{"compound": "tetragonal V2Ir3Zn", "space_group": "P4/mmm, No. 123", "method": "r²SCAN", "cell volume (6 atoms) [Å³]": 82.50, "volume per atom [Å³]": 13.75}
{"compound": "tetragonal NaBa2CuO4", "space_group": "I4/mmm, No. 139", "method": "GGA-PBE", "unit cell volume (16 atoms) [Å³]": 262.2}
{"compound": "Be2SnSiP4", "space_group": "I-4", "method": "r²SCAN", "volume of the unit cell [Å³]": 291.8, "number of formula units Z": 2}
{"compound": "NaCl-type SnS", "method": "SCAN", "unit cell volume (Z = 4) [Å³]": 195.4}
{"compound": "orthorhombic CdBe2S2Se", "space_group": "C222, No. 21", "method": "r²SCAN", "cell volume (Z = 2) [Å³]": 205.0}
{"compound": "orthorhombic Li2AuF5", "space_group": "Cmcm, No. 63", "method": "SevenNet-l3i5+D3(BJ) (machine-learned potential)", "remark": "doubtful: it relaxed to a cell whose proportions differ from the given one's by over 8%", "unit cell volume (32 atoms) [Å³]": 436.1}
{"compound": "hexagonal CsY2TlTe4", "space_group": "P-6m2, No. 187", "method": "HSE06", "unit cell volume [Å³]": 297.0, "number of formula units Z": 1, "volume per atom [Å³]": 37.13}
{"compound": "Cu2MnAl Heusler alloy", "space_group": "Fm-3m, No. 225", "method": "rVV10", "unit cell volume (Z = 4) [Å³]": 209.8}
{"compound": "tetragonal Tc2Al", "space_group": "I4/mmm, No. 139", "method": "PET-OMat-S (machine-learned potential)", "unit cell volume [Å³]": 84.89, "number of atoms in the cell": 6}
{"compound": "tetragonal Mg3BN3", "space_group": "P4/mmm, No. 123", "method": "GGA-PBEsol", "cell volume [Å³]": 74.66, "number of formula units Z": 1}
{"compound": "hexagonal Sn2SiGe", "space_group": "P6_3mc, No. 186", "method": "GFN1-xTB (tight binding)", "cell volume [Å³]": 222.7, "number of formula units Z": 2}
{"compound": "tetragonal Ta4PdCu", "space_group": "P4/mmm, No. 123", "method": "GGA-PBEsol", "cell volume V (Z = 1) [Å³]": 96.82, "volume per atom [Å³]": 16.14}
{"compound": "rhombohedral InGa6P3Sb4", "space_group": "R3m, No. 160", "method": "GGA-PBEsol", "cell volume V (hexagonal axes, Z = 3) [Å³]": 1076}
{"compound": "orthorhombic ScGa3Al2P6", "space_group": "C222, No. 21", "method": "GGA-PBEsol", "unit cell volume (Z = 2) [Å³]": 507.3}
{"compound": "Rb2PdH2", "space_group": "I4/mmm", "method": "r²SCAN", "volume of the unit cell [Å³]": 236.7, "number of formula units Z": 2}
{"compound": "chalcopyrite ZnGeAs2", "space_group": "I-42d, No. 122", "method": "PBE+D3", "volume of the unit cell [Å³]": 364.0, "number of atoms in the cell": 16}